Computed values

With r2SCAN, we obtain for Sn2Sc6Ge (P-62m) a DOS at the Fermi level (SOC included) of 0.39 per eV per atom.
Calculations on IrSrSi (P4/nmm) with r2SCAN+rVV10 yield a DOS at the Fermi level (SOC included) of 0.43 per eV per atom.
With r2SCAN, we obtain for Hf3Ni4Si2 (P-62m) a DOS at the Fermi level (SOC included) of 0.83 per eV per atom and an E_coh (SOC) of 5.77 eV/atom.
With r2SCAN, we obtain for Ir2Co13 (P-1) a DOS at the Fermi level (SOC included) of 0.71 per eV per atom and an E_coh (SOC) of 4.84 eV/atom.